Computed values

| crystal | space group | theory | result |
|---|---|---|---|
| nickel monogermanide | F$\bar{4}$3m | GGA-PBEsol | cell volume (Z = 4) 144.1 Å³ |
| Y$_3$Rh$_4$Ge$_{13}$ | Pm$\bar{3}$n | r²SCAN | volume of the conventional unit cell (Z = 2) 720.8 Å³ |
| Ga$_2$Al$_2$As$_3$Bi | R3m | r²SCAN | cell volume V (hexagonal axes) 598.5 Å³; number of atoms in the cell 24 |
| Pd$_2$Bi | P$\bar{6}$2m | PET-MAD-S 1.6 (machine-learned potential) | conventional cell volume 169.3 Å³; number of formula units Z 3 |
| BaSrTiSnO$_6$ | I$\bar{4}$ | GGA-PBEsol | volume of the unit cell (20 atoms) 258.5 Å³ |
| MoWIr2Rh6Ni6 | I-42m | MACE-MPA-0 (machine-learned potential) | cell volume V (32 atoms) 425.7 Å³ |
| ytterbium dichloride | P4$_2$/mnm | HSE | volume of the unit cell 179.3 Å³; number of formula units Z 2 |
| KRbSnI$_6$ | Pc | MACE-MPA-0 (machine-learned potential) | unit-cell volume 820.4 Å³; number of atoms in the cell 18 |
| sederholmite (nickel monoselenide) | - | SevenNet-l3i5 (machine-learned potential) | unit-cell volume 61.59 Å³; number of atoms in the cell 4 |
| Ti$_4$AlN$_2$S | P$\bar{6}$m2 | r²SCAN | unit-cell volume 101.1 Å³; number of formula units Z 1 |
| Au$_2$AlGe$_3$As | Pmma | r²SCAN | cell volume V 300.6 Å³; number of atoms in the cell 14 |
| carbon | Cmcm | PET-MAD-S 1.6 (machine-learned potential) | volume of the conventional unit cell (24 atoms) 147.8 Å³ |
| V$_4$Si$_2$CN | P$\bar{3}$m1 | MACE-MPA-0 (machine-learned potential) | volume of the conventional unit cell (Z = 1) 88.61 Å³ |
| HfMo$_2$ | Fd$\bar{3}$m | AM05 | unit-cell volume 418.8 Å³; number of formula units Z 8 |
| ScTaO4 | Cmmm | r²SCAN | volume of the conventional unit cell (Z = 2) 142.4 Å³; volume per atom 11.87 Å³ |
| Sc$_4$Ta$_2$B$_3$C | P1 | HSEsol | unit cell volume 155.0 Å³; number of formula units Z 1; volume per atom 15.50 Å³ |
| SnGe$_5$ | Imm2 | rev-vdW-DF2 | cell volume V (Z = 2) 313.5 Å³; volume per atom 26.13 Å³ |
| chalcopyrite silver thioaluminate | - | HSE | unit cell volume 341.7 Å³; number of formula units Z 4 |
| MgCa | Pm$\bar{3}$m | DFT-LDA | conventional cell volume (2 atoms) 57.71 Å³; volume per atom 28.86 Å³ |
| manganic chloride | C2/c | r2SCAN+U+rVV10 | cell volume 740.8 Å³; number of formula units Z 8 |
| HfZrVN$_3$ | P6$_3$mc | GGA-PBEsol | unit cell volume (12 atoms) 126.4 Å³ |
| Mg$_3$TaNb$_2$Pt$_6$ | Cmmm | r²SCAN | unit cell volume (24 atoms) 379.9 Å³ |
| MgCd3S4 | P3m1 | r²SCAN | volume of the conventional unit cell (8 atoms) 197.8 Å³; volume per atom 24.72 Å³ |
| Sc$_2$CO | R$\bar{3}$m | r2SCAN+rVV10 | cell volume V (hexagonal axes) 322.8 Å³; number of formula units Z 6; volume per atom 13.45 Å³ |